Calculated properties

La1 Li1 Te2 in R-3m, no. 166 by WC -> energy of formation -1.3 eV per atom
Zr4IrRhCo2 in Amm2 by MACE-MPA-0 (machine-learned potential) -> energy of formation -0.5 eV per atom
Ba1 Tc3 Ti2 in P4/nmm, no. 129 by r2SCAN meta-GGA -> energy of formation 0.1 eV per atom
Ba5 Zn6 in Cmmm, no. 65 by r2SCAN meta-GGA -> energy of formation -0.2 eV per atom
Gd2OsIrP2O2 in P-4m2 by r2SCAN meta-GGA -> energy of formation -2.1 eV per atom
Al24 Fe1 Ga7 N32 in Cm, no. 8 by r2SCAN meta-GGA -> energy of formation -1.4 eV per atom
Cs1 Fe2 Ge1 I8 in P1, no. 1 by r2SCAN+U+rVV10 -> energy of formation -0.5 eV per atom
As1 Au1 Sn1 in C2, no. 5 by r2SCAN+rVV10 -> energy of formation -0.1 eV per atom
Sr3La2Ge3O12 garnet by r2SCAN meta-GGA -> energy of formation -2.8 eV per atom
Ag1 Au1 La2 Sn4 in Amm2, no. 38 by DFT-LDA (remark: doubtful: it includes the strain energy of another functional's geometry) -> energy of formation -0.6 eV per atom
O5 Ti1 W1 in Cm, no. 8 by r2SCAN meta-GGA -> energy of formation -2.6 eV per atom
Mn1 Pd8 Te2 in C2/m, no. 12 by r2SCAN meta-GGA -> energy of formation -0.3 eV per atom